- hexagonal Pd₃In in #194: DFT (r2SCAN) volume of the conventional unit cell 128.1 Å³, number of formula units Z 2
- trigonal Be₃Hg₂Zn₃S₈ in #156: hybrid DFT (HSE06) volume of the conventional unit cell 305.2 Å³, number of formula units Z 1